First-principles data

Within r²SCAN+rVV10, Zn₂SnSb₃ in Cc is found to have a unit cell volume (24 atoms) of 709.7 Å³.
Within PET-OMAD-S (machine-learned potential), In₂AlAs₃ in Cc is found to have a unit cell volume of 630.9 Å³ and a number of atoms in the cell of 24.
Bi4AsO4Br in C2/m was studied in SevenNet-l3i5 (machine-learned potential), where its cell volume equals 406.9 Å³ and its number of atoms in the cell equals 20.
Within DFT (r2SCAN), SnTa₂MoSe₃S₃ in P3m1 is found to have a conventional cell volume of 212.5 Å³, a number of formula units Z of 1 and a volume per atom of 21.25 Å³.